r2SCAN run on AgSb3S6 (P21/m) finished: nearest neighbours (Sb–S) = 2.46 Å, nearest neighbours (Ag–S) = 2.49 Å
r2SCAN run on Sc2WC3 (Pbam) finished: nearest neighbours (C–C) = 1.57 Å, nearest neighbours (W–C) = 2.08 Å, nearest neighbours (Sc–C) = 2.26 Å
r2SCAN run on ordered Zr3In0.5Al0.5 (P4/mmm) finished: nearest neighbours (Zr–Al) = 3.09 Å, nearest neighbours (Zr–Zr) = 3.09 Å, nearest neighbours (Zr–In) = 3.13 Å
r2SCAN+rVV10 run on NaVO2(IO3)2·H2O (P2_1) finished: nearest neighbours (H–O) = 0.98 Å, nearest neighbours (V–O) = 1.61 Å, nearest neighbours (I–O) = 1.79 Å, nearest neighbours (Na–O) = 2.34 Å
r2SCAN run on PdS2O7 (P2_1/c) finished: nearest neighbours (S–O) = 1.44 Å, nearest neighbours (Pd–O) = 2.19 Å
r2SCAN run on Nb8Sn (I4/mmm) finished: nearest neighbours (Nb–Nb) = 2.79 Å, nearest neighbours (Nb–Sn) = 2.93 Å
r2SCAN+U run on LiCr2F6 (Pc) finished: nearest neighbours (Cr–F) = 1.88 Å, nearest neighbours (Li–F) = 1.93 Å
r2SCAN run on La3Zn2Si2 (C2/m) finished: nearest neighbours (Si–Si) = 2.45 Å, nearest neighbours (Zn–Si) = 2.50 Å, nearest neighbours (La–Zn) = 3.14 Å